Within r2SCAN, SrMnAl11 in C2/m is found to have a formation energy relative to the convex hull of 41 meV atom⁻¹, a cohesion energy of 3.56 eV/atom, a density of states at the Fermi energy of 0.39 per eV per atom, a γ_bare of 11.8 mJ/(mol K²) and a density ρ of 3.21 g/cm^3.

LaPdCuAl in R3m was studied in r2SCAN, where its formation energy relative to the convex hull equals 37 meV atom⁻¹, its cohesion energy equals 4.49 eV/atom, its density of states at the Fermi energy equals 0.64 per eV per atom, its γ_bare equals 6.00 mJ/(mol K²) and its density ρ equals 6.78 g/cm^3.

Within PBEsol+DMFT, hexagonal Al₃CuNi₂Y₃ in P6̄2m, #189 is found to have a Sommerfeld constant of 14.571 mJ/(mol K²).

Within PET-OMAD-S (machine-learned potential), rhombohedral ordered Sc₀.₅In₀.₅N in R3̄m, #166 is found to have a standard entropy at 298.15 K of 39.58 J/(mol K).

Sr2Ag5In4 in Fmmm was studied in r2SCAN, where its formation energy relative to the convex hull equals 71 meV atom⁻¹, its cohesion energy equals 2.77 eV/atom, its density of states at the Fermi energy equals 0.38 per eV per atom, its γ_bare equals 9.8 mJ/(mol K²) and its density ρ equals 7.08 g/cm^3.

orthorhombic La₆MnSb₁₅ in Imm2, #44 was studied in r2SCAN+rVV10, where its formation energy relative to the convex hull equals 2 meV atom⁻¹, its cohesion energy equals 4.09 eV/atom, its density of states at the Fermi energy equals 0.29 per eV per atom, its γ_bare equals 15.0 mJ/(mol K²), its density ρ equals 6.82 g/cm^3 and its formation energy with SOC equals -0.876 eV/atom.

Within r2SCAN, cubic GaHf₄S₈ in F4̄3m, #216 is found to have a formation energy relative to the convex hull of 85 meV atom⁻¹, a cohesion energy of 5.57 eV/atom, a density of states at the Fermi energy of 0.41 per eV per atom, a γ_bare of 12.5 mJ/(mol K²), a density ρ of 6.13 g/cm^3 and a formation energy with SOC of -1.577 eV/atom.

Within PBEsol+DMFT, Zr4NiGa in I422 is found to have a Sommerfeld constant of 15.744 mJ/(mol K²).

Within r2SCAN, V-phase Nb₄Ni₄Si₇ is found to have an isochoric molar heat capacity at 50 K of 40 J/(mol K), an isochoric molar heat capacity at 100 K of 153 J/(mol K), an isochoric molar heat capacity at 200 K of 280 J/(mol K), an isochoric molar heat capacity at 298 K of 326 J/(mol K), an isochoric molar heat capacity at 600 K of 362 J/(mol K) and an isochoric molar heat capacity at 1000 K of 369 J/(mol K).

hexagonal CaLaNi₄Si₂ in P6̄m2, #187 was studied in r2SCAN, where its formation energy relative to the convex hull equals 10 meV atom⁻¹, its cohesion energy equals 4.84 eV/atom, its density of states at the Fermi energy equals 0.54 per eV per atom, its γ_bare equals 10.24 mJ/(mol K²) and its density ρ equals 5.71 g/cm^3.

Within r2SCAN, ScNb2Ga4 in I4/mmm is found to have a formation energy relative to the convex hull of 8 meV atom⁻¹, a cohesion energy of 4.54 eV/atom, a density of states at the Fermi energy of 0.34 per eV per atom, a γ_bare of 5.60 mJ/(mol K²) and a density ρ of 7.00 g/cm^3.

Within r2SCAN+rVV10, 2H-Br₂La is found to have a vibrational contribution to the entropy at 50 K of 22.5 J/(mol K), a vibrational contribution to the entropy at 100 K of 57.3 J/(mol K), a vibrational contribution to the entropy at 200 K of 103.2 J/(mol K), a vibrational contribution to the entropy at 298 K of 132.0 J/(mol K), a vibrational contribution to the entropy at 600 K of 183.6 J/(mol K) and a vibrational contribution to the entropy at 1000 K of 221.7 J/(mol K).

orthorhombic CoIr₂W in Cmcm, #63 was studied in PBEsol+DMFT, where its Sommerfeld constant equals 11.104 mJ/(mol K²).

Within r2SCAN, orthorhombic AlMoV₆ in Amm2, #38 is found to have a formation energy relative to the convex hull of 49 meV atom⁻¹, a cohesion energy of 4.79 eV/atom, a density of states at the Fermi energy of 1.16 per eV per atom, a γ_bare of 21.92 mJ/(mol K²) and a density ρ of 6.49 g/cm^3.

orthorhombic MoSiTi in Pnma, #62 was studied in r2SCAN, where its formation energy relative to the convex hull equals 0.0 meV atom⁻¹, its cohesion energy equals 5.65 eV/atom, its density of states at the Fermi energy equals 0.46 per eV per atom, its γ_bare equals 3.27 mJ/(mol K²) and its density ρ equals 6.29 g/cm^3.

hexagonal Ga₂LaMn₆Sn₄ in P6/mmm, #191 was studied in r2SCAN, where its formation energy relative to the convex hull equals 56 meV atom⁻¹, its cohesion energy equals 3.46 eV/atom, its density of states at the Fermi energy equals 0.42 per eV per atom, its γ_bare equals 13.0 mJ/(mol K²), its density ρ equals 7.26 g/cm^3 and its formation energy with SOC equals -0.223 eV/atom.